Computed values

When electrons in Ag2CdSnSe3S (Cm) is calculated with r2SCAN+SOC (remark: The undoped crystal's own electrons and holes change the coefficient by 10 μV/K or more up to 10¹⁸ per cm³ at 600 K and up to 10¹⁹ at 900 K, and the second set's often at heavier doping and lower temperature too. Those values hang on the gap, and on giving electrons and holes the same relaxation time. r2SCAN usually makes a gap too narrow. HSE06 gives these bands a gap of 0.81 eV), the (PF/τ)_max (900 K, abs(S) ≥ 100 μV/K) is 5.3 ×10¹⁰ W/(m K² s).
When p-type transport in Hg2CdTeSe2 (No. 36) is calculated with r2SCAN+SOC (remark: The undoped crystal's own electrons and holes change the coefficient by 10 μV/K or more up to 10¹⁹ per cm³ at 300 K, up to 10²⁰ at 600 K and up to 10²⁰ at 900 K, and the second set's often at heavier doping and lower temperature too. Those values, of which some even have their sign reversed, hang on the gap, and on giving electrons and holes the same relaxation time. r2SCAN usually makes a gap too narrow. HSE06 gives these bands a gap of 0.29 eV), the maximum PF/τ at room temperature is 4.2 ×10¹⁰ W/(m K² s), the maximum PF/τ at 600 K is 14 ×10¹⁰ W/(m K² s) and the maximum PF/τ at 900 K is 27 ×10¹⁰ W/(m K² s).
When CB electrons in tetragonal BIT is calculated with r2SCAN+SOC, the (PF/τ)_max (300 K, abs(S) ≥ 100 μV/K) is 2.8 ×10¹⁰ W/(m K² s) and the (PF/τ)_max (600 K, abs(S) ≥ 100 μV/K) is 8.8 ×10¹⁰ W/(m K² s).
We ran HSE06+SOC on CB electrons in thorium tritelluride (No. 11) and found that its maximum PF/τ at room temperature is 21 ×10¹⁰ W/(m K² s), its maximum PF/τ at 600 K is 55 ×10¹⁰ W/(m K² s) and its maximum PF/τ at 900 K is 98 ×10¹⁰ W/(m K² s).
We ran HSE06+SOC on CB electrons in β-cadmium monouranate and found that its maximum PF/τ at room temperature is 25 ×10¹⁰ W/(m K² s), its maximum PF/τ at 600 K is 26 ×10¹⁰ W/(m K² s) and its maximum PF/τ at 900 K is 22 ×10¹⁰ W/(m K² s).
We ran r2SCAN+SOC on CB electrons in ScGaF6 (No. 225) (remark: The electrons are so heavy that they may hop rather than move in bands, which the calculation assumes) and found that its maximum PF/τ at room temperature is 7.7 ×10¹⁰ W/(m K² s), its maximum PF/τ at 600 K is 6.0 ×10¹⁰ W/(m K² s) and its maximum PF/τ at 900 K is 5.5 ×10¹⁰ W/(m K² s).
When p-type transport in rock salt lanthanum monoarsenide is calculated with r2SCAN+SOC (remark: The undoped crystal's own electrons and holes change the coefficient by 10 μV/K or more up to 10¹⁹ per cm³ at 300 K, up to 10²⁰ at 600 K and up to 10²⁰ at 900 K, and the second set's often at heavier doping and lower temperature too. Those values, of which some even have their sign reversed, hang on the overlap, and on giving electrons and holes the same relaxation time. r2SCAN can close a real gap. HSE06 gives these bands no gap), the maximum PF/τ at room temperature is 19 ×10¹⁰ W/(m K² s), the maximum PF/τ at 600 K is 57 ×10¹⁰ W/(m K² s) and the maximum PF/τ at 900 K is 100 ×10¹⁰ W/(m K² s).
We ran r2SCAN+SOC on holes in Na5MoO4N (Cmcm) (remark: The holes are so heavy that they may hop rather than move in bands, which the calculation assumes) and found that its maximum PF/τ at room temperature is 4.5 ×10¹⁰ W/(m K² s), its maximum PF/τ at 600 K is 7.4 ×10¹⁰ W/(m K² s) and its maximum PF/τ at 900 K is 9.5 ×10¹⁰ W/(m K² s).
When holes in Mg2SiO4 (Fd-3m) is calculated with r2SCAN+SOC, the maximum PF/τ at room temperature is 40 ×10¹⁰ W/(m K² s), the maximum PF/τ at 600 K is 50 ×10¹⁰ W/(m K² s) and the maximum PF/τ at 900 K is 53 ×10¹⁰ W/(m K² s).
We ran r2SCAN+SOC on p-type transport in NaCl-type stannous sulfide (remark: The undoped crystal's own electrons and holes change the coefficient by 10 μV/K or more up to 10¹⁹ per cm³ at 300 K, up to 10²⁰ at 600 K and up to 10²⁰ at 900 K, and the second set's often at heavier doping and lower temperature too. Those values, of which some even have their sign reversed, hang on the gap, and on giving electrons and holes the same relaxation time. r2SCAN usually makes a gap too narrow. HSE06 gives these bands a gap of 0.15 eV) and found that its (PF/τ)_max (600 K, abs(S) ≥ 100 μV/K) is 32 ×10¹⁰ W/(m K² s) and its (PF/τ)_max (900 K, abs(S) ≥ 100 μV/K) is 96 ×10¹⁰ W/(m K² s).
We ran r2SCAN+SOC on p-type transport in ordered CuInTe1.5S0.5 (No. 5) (remark: The undoped crystal's own electrons and holes change the coefficient by 10 μV/K or more up to 10¹⁸ per cm³ at 600 K and up to 10¹⁹ at 900 K, and the second set's often at heavier doping and lower temperature too. Those values, of which some even have their sign reversed, hang on the gap, and on giving electrons and holes the same relaxation time. r2SCAN usually makes a gap too narrow. HSE06 gives these bands a gap of 0.85 eV) and found that its maximum PF/τ at room temperature is 6.8 ×10¹⁰ W/(m K² s), its maximum PF/τ at 600 K is 25 ×10¹⁰ W/(m K² s) and its maximum PF/τ at 900 K is 46 ×10¹⁰ W/(m K² s).
We ran r2SCAN+SOC on CB electrons in Bi3InSe6 (No. 160) (remark: The undoped crystal's own electrons and holes change the coefficient by 10 μV/K or more up to 10¹⁹ per cm³ at 600 K and up to 10¹⁹ at 900 K, and the second set's often at heavier doping and lower temperature too. Those values hang on the gap, and on giving electrons and holes the same relaxation time. r2SCAN usually makes a gap too narrow. HSE06 gives these bands a gap of 0.29 eV) and found that its (PF/τ)_max (600 K, abs(S) ≥ 100 μV/K) is 4.4 ×10¹⁰ W/(m K² s) and its (PF/τ)_max (900 K, abs(S) ≥ 100 μV/K) is 7.3 ×10¹⁰ W/(m K² s).